r²SCAN+rVV10 run on film of CsCuO(100) on tetragonal HfO2(001) finished: W_sep = 1.07 J/m2, minimum interfacial distance = 2.02 Å, interfacial dipole shift = -2.20 eV
r²SCAN+rVV10 run on CdBeSeS in Cc finished: mass per unit volume = 4.75 g/cm³, decomposition energy ΔEd (compound minus competing phases) = 88 meV per atom, cohesive energy of the solid = 3.64 eV/atom
PBEsol run on orthorhombic Na3BrI2 in Imm2 finished: E_form = -1.41 eV/atom
LDA run on tetragonal Fe2RuCr in P4/mmm, +2.4% uniaxial strain along [110] (remark: doubtful) finished: total magnetic moment per atom = 0.32 μ_B/atom
r2SCAN run on orthorhombic Ga4LaCa2 in Immm (remark: metallic, and in good metals electrons carry most of the heat) finished: bulk modulus divided by modulus of rigidity = 1.40, speed of sound (longitudinal) = 4.63 km/s, speed of sound (transverse waves) = 2.80 km/s, average sound velocity = 3.10 km/s, θ_Debye = 314 K, glass limit of κ_lat = 0.66 W/m-K
PBEsol+DMFT run on orthorhombic Ru3Cr5 in Cmmm finished: highest long-lived on-site d-electron moment in the paramagnetic (PM) phase = 0.359 μ_B, maximum short-time (τ = 0) d-shell moment = 2.070 μ_B, mass enhancement factor = 1.316
r2SCAN run on NaPd3B in Pm-3m, (110) surface finished: γ_surf = 1.38 J/m2
HSE06 run on trigonal Rh2CaP2 in P3221 finished: calculated energy gap = 0.42 eV
PBEsol run on cubic GaCoOsTi in F-43m (remark: without LO-TO splitting) finished: maximum zone-center phonon frequency (no LO-TO splitting) = 262 1/cm
r2SCAN run on K2TiO3 in Cmcm, K 2p core level, reference: potassium, in space group 229 finished: binding energy with respect to the top of the valence band = 291.67 eV, XPS binding energy shift = -2.93 eV, initial-state core-level shift = -4.21 eV, screening correction to the initial-state core-level shift = 1.29 eV
HSE06 + SOC run on monoclinic SnAg2BaSe2S2 in C2, electron transport finished: Seebeck coefficient α for a doping density of 1e+18/cm³ at 300 K = -335 uV/K, Seebeck coefficient α for a doping density of 1e+19/cm³ at 300 K = -154 uV/K, Seebeck coefficient α for a doping density of 1e+20/cm³ at 300 K = -43 uV/K
r²SCAN+U run on cubic PuYRa2O6 in Fm-3m finished: hull distance = 0.0 meV per atom, mass per unit volume = 8.66 g/cm³
r2SCAN run on La2Ir3Si in R-3m finished: R at λ = 450 nm = 53 %, R at λ = 550 nm = 53 %, R at λ = 633 nm = 57 %, R at λ = 650 nm = 58 %
r²SCAN+U run on KCo3Fe(PO4)3 in Pnnm finished: fully spin-polarised energy range at the top of the valence band = 0.83 eV, absolute difference between majority- and minority-spin CBM energies = 0.54 eV
r2SCAN run on monoclinic AlMg11Y in C2/m finished: cell volume per atom = 22.8 Å³ per atom
PET-OMat-S (machine-learned potential) run on tetragonal Mg2Pb10Te5Se6S in I4mm finished: cell volume per atom = 31.0 Å³ per atom
HSE06+D3 run on tetragonal NbAg2TlSe4 in I-42m finished: E_form = -0.38 eV/atom
r2SCAN run on orthorhombic GaAu2Ag3 in Pmm2 finished: zz component of the Ga electric-field-gradient tensor in its principal axis system = 1.84 ×10²¹ V/m², EFG asymmetry (Ga) = 0.17, Ga quadrupolar coupling magnitude = 7.61 MHz, highest pure quadrupole resonance frequency of gallium = 3.82 MHz
MS2 run on tetragonal rutile VO2, +2.25% shear strain between [110] and [001] finished: mean density of states in a window of roughly ±0.2 eV centred on EF = 0.357 states/eV per atom, spin polarization near the Fermi level = 100 %, maximum atom-resolved spin moment = 1.098 μ_B
HSE06 run on GeSi5C2 in Amm2 finished: cell volume per atom = 15.0 Å³ per atom
r2SCAN run on monoclinic Cu3Ni2Hf2 in C2/m finished: closest Ni–Cu contact distance = 2.39 Å, closest Hf–Ni contact distance = 2.59 Å
r²SCAN with HSE06 band edges run on corundum-type In2O3, N substitutional on O (N_O) finished: number of unpaired spins in charge state +3 = 2, number of unpaired spins in charge state +2 = 1, number of unpaired spins in charge state +1 = 0.00, number of unpaired spins in charge state 0 = 1, number of unpaired spins in charge state -1 = 0.00
HSE06 run on rhombohedral W3HfRb2O12 in R-3m finished: calculated smallest direct gap = 4.01 eV, calculated band gap in the presence of spin-orbit coupling = 3.76 eV, calculated minimum vertical band gap in the presence of SOC = 3.98 eV
rVV10 run on triclinic TlTeH in P-1 (remark: without LO-TO splitting) finished: maximum zone-center phonon frequency (no LO-TO splitting) = 4194 1/cm